DFT results

According to r²SCAN, double perovskite YSr₂SbO₆ has an electronic contribution to the dielectric constant of 3.70, an ε_ionic of 12.9, a refractive index of 1.92, a birefringence of 0.009, a R (below Eg) of 0.100 and an electronic polarizability volume of 15.9 Å³ per formula unit.
According to r²SCAN, CuBO₂ (space group I-42d) has a √⟨u²⟩ per Cartesian component for Cu at 0 K of 0.049 Å, a √⟨u²⟩ per Cartesian component for B at 0 K of 0.050 Å and a √⟨u²⟩ per Cartesian component for O at 0 K of 0.050 Å.
According to r²SCAN shifted to the HSE06 gap + spin-orbit coupling, the lead yttrium gallium chloride PbYGaCl₆ (space group P4₂nm) has a photon energy hν at the 1 per micron onset of direct absorption of 3.45 eV, a calculated absorption edge offset above Eg of 0.08 eV, a photon energy hν at the 10 per micron onset of direct absorption of 4.47 eV, a linear absorption coefficient (direct transitions, 589 nm) of 0.00 per μm and an ideal PCE at 0.5 μm absorber thickness (direct transitions only) of 1.4 %.
At the r²SCAN+rVV10 level, Tl2Zr(BO3)2 (space group R-3m) shows a modulus of elasticity in shear of 29.1 GPa, an E-modulus of 76.4 GPa, a Poisson's ratio ν of 0.31, a mass per unit volume of 6.68 g/cc, a modulus of hydrostatic compression of 47.2 GPa and an elastic anisotropy index Aᵁ of 7.3.
At the r²SCAN+rVV10 with HSE06 band edges level, a Br substitutional on S (Br_S) in Ba₂P₂S₆ (space group P2₁/c) (Wyckoff position 4e at (0.31, 0.53, 0.25)) shows a photoluminescence linewidth at 300 K for recombination of a conduction-band electron with the defect in charge state +1 of 0.59 eV.
According to r²SCAN, Mg₂Ag₃Au₄ intermetallic (space group C2/m) has an Ag 4d orbital occupancy per atom of 9.9, an Ag 4d-band center vs. EF (occupied states) of -4.95 eV, an Au 5d orbital occupancy per atom of 9.8 and an Au 5d-band center vs. EF (occupied states) of -4.71 eV.
At the r²SCAN level, the potassium samarium iridium oxide K₂Sm₂IrO₇ (space group R-3c) shows a bulk elastic modulus of 89 GPa.
According to r²SCAN, Ga5Al2As5Sb2 (space group R3m) (+4.5% uniaxial strain along [0001]) has a mean transverse strain ε_trans of -0.733 %.
According to r²SCAN+U + spin-orbit coupling, holes in Zn2Mo3O8 (space group P63mc) (remark: The holes are so heavy that they may hop rather than move in bands, which the calculation assumes) has a thermopower S with 1e+18 carriers/cm³ at 300 K of 780 uV/K, a thermopower S with 1e+19 carriers/cm³ at 300 K of 582 uV/K, a thermopower S with 1e+20 carriers/cm³ at 300 K of 383 uV/K and a thermopower S with 1e+21 carriers/cm³ at 300 K of 184 uV/K.
At the HSE level, the yttrium aluminum telluride Y₅AlTe₄ (space group I4/m) shows a calculated electronic band gap of 0.0 eV.
According to r²SCAN, the strontium cobalt gallium nitride SrCo₂GaN (space group Cmcm) has a Co 3d orbital occupancy per atom of 7.7, a Co 3d-band center vs. EF (occupied states) of -2.33 eV, a Ga 4s orbital occupancy per atom of 1.4, a Ga 4s-band center vs. EF (occupied states) of -6.81 eV, a Ga 4p orbital occupancy per atom of 2.6 and a Ga 4p-band center vs. EF (occupied states) of -2.62 eV.
At the r²SCAN level, FeGaGe (space group Fddd) shows an E_form of 0.0 eV atom⁻¹.
At the r²SCAN+rVV10 level, the cesium silver indium bromide CsAgIn₂Br₈ (space group P-3) shows a cell volume per atom of 34 Å³ per atom.
According to r²SCAN+U, the zinc manganese oxide ZnMnO₂ (space group I-42d) has a magnitude of the Mn quadrupole coupling constant of 8.10 MHz, a highest ν_NQR(Mn) of 2.43 MHz, an EFG tensor eigenvalue Vzz for O of 1.94 ×10²¹ V/m², an EFG asymmetry parameter η at the O site of 0.96, a magnitude of the O quadrupole coupling constant of 1.20 MHz and a highest ν_NQR(O) of 0.320 MHz.
At the r²SCAN+U shifted to the HSE06 gap level, MnNaAsO₄ (space group Pnma) shows a photon energy hν at the 1 per micron onset of direct absorption of 4.27 eV, a calculated absorption edge offset above Eg of 0.66 eV, a photon energy hν at the 10 per micron onset of direct absorption of 5.73 eV, a linear absorption coefficient (direct transitions, 589 nm) of 0.00 per μm and an ideal PCE at 0.5 μm absorber thickness (direct transitions only) of 0.0 %.
According to r²SCAN, the (100) surface of Pt4Ni3Sn (space group I4/mmm) (5.8 Å film) (remark: doubtful) has an electron work function of 4.9 eV.